Task: estimate the DFT-PBE result for LiBiSe2 (space group R-3m, No. 166).
Answer: unit-cell volume (hexagonal axes) 294.8 Å³, number of formula units Z 3 and volume per atom 24.57 Å³

Q: What does PBE+U give for Cu2NiMn3O8 (space group R-3m, No. 166)?
A: The cell volume (hexagonal axes, 42 atoms) is 448.1 Å³.